Formula & Symmetry & Method & Result \\
\hline
Mg$_3$SrLi$_2$ & P6/mmm & r²SCAN & unit cell volume 162.3 Å³; number of atoms in the cell 6 \\
Zr$_3$Si$_3$N$_8$ & P$\bar{6}$ & PET-MAD-S 1.6 (machine-learned potential) & cell volume (Z = 1) 189.5 Å³ \\
InPt$_2$Sr & Pmma & r²SCAN & unit cell volume 181.9 Å³; number of atoms in the cell 8 \\
Zn$_3$As$_2$ & P4$_2$/nmc & PBE+D3 & unit-cell volume 803.6 Å³; number of formula units Z 8 \\
CoZr$_5$Sb$_3$ & P6$_3$/mcm & r²SCAN & conventional cell volume 372.6 Å³; number of formula units Z 2 \\
Na$_2$SeO$_4$ & I$\bar{4}$2m & PET-OMat-S (machine-learned potential) & unit cell volume (14 atoms) 256.0 Å³ \\
Zr2GaSi2 & C2/c & PBEsol & cell volume (Z = 4) 332.9 Å³ \\
CsReO4 & Pnma & r²SCAN & unit-cell volume 493.4 Å³; number of atoms in the cell 24 \\
KCuS & Cmcm & N12 & unit cell volume (Z = 4) 254.5 Å³; volume per atom 21.21 Å³ \\
Ta2WGeSi4 & Pmm2 & r²SCAN & unit cell volume (Z = 1) 124.1 Å³; volume per atom 15.51 Å³ \\
ZrBaO$_3$ & R$\bar{3}$c & PBEsol & conventional cell volume (hexagonal axes) 437.3 Å³; number of atoms in the cell 30; volume per atom 14.58 Å³ \\
Ti$_{10}$ON & P$\bar{1}$ & r²SCAN & unit cell volume 179.4 Å³; number of formula units Z 1 \\
ordered CdS$_{0.5}$Te$_{0.5}$ & P3m1 & PBE & unit cell volume 123.9 Å³; number of atoms in the cell 4 \\
TiMo2AlCo8 & P3m1 & SevenNet-l3i5 (machine-learned potential) & volume of the conventional unit cell 145.3 Å³; number of formula units Z 1; volume per atom 12.11 Å³ \\
Sn$_2$CoLi$_6$ & P$\bar{6}$2m & PET-OMat-S (machine-learned potential) & unit cell volume 160.8 Å³; number of atoms in the cell 9; volume per atom 17.87 Å³ \\
TaSi$_2$ & I4/mmm & PBE & cell volume 88.56 Å³; number of formula units Z 2; volume per atom 14.76 Å³ \\